First-principles data

Task: estimate the r2SCAN meta-GGA result for amorphous P0.5Sc0.5O1.22N0.52 on 4H-SiC (remark: a learned potential made the glass).
Answer: density of the insulating layer 2.894 g/cc and ε_∞ of the gate dielectric 3.411

Q: What does r2SCAN+rVV10 with HSE06 band edges give for P on S's site in GeAsS [Pnna]?
A: The (0/+) donor level above the valence band is 0.68 eV, the (0/+) donor level below the conduction band is 1.91 eV, the (-/0) acceptor level above the valence band is 1.15 eV and the (-/0) acceptor level below the conduction band is 1.44 eV.